With DFT (r2SCAN), we obtain for Sc5HfZn4 (P4/mmm) a R at λ = 450 nm of 47 %, a R at λ = 550 nm of 47 %, a R at λ = 633 nm of 48 % and a R at λ = 650 nm of 49 %. With r2SCAN+rVV10, we obtain for Sn3AsSe2 (C2/c) a R at λ = 450 nm of 66 %, a R at λ = 550 nm of 71 %, a R at λ = 633 nm of 65 % and a R at λ = 650 nm of 64 %. Calculations on YScRuRh (F-43m) with DFT (r2SCAN) yield a R at λ = 450 nm of 36 %, a R at λ = 550 nm of 40 %, a R at λ = 633 nm of 53 % and a R at λ = 650 nm of 55 %. With DFT (r2SCAN), we obtain for Sr2Rh (Pnma) a R at λ = 450 nm of 50 %, a R at λ = 550 nm of 46 %, a R at λ = 633 nm of 47 % and a R at λ = 650 nm of 48 %.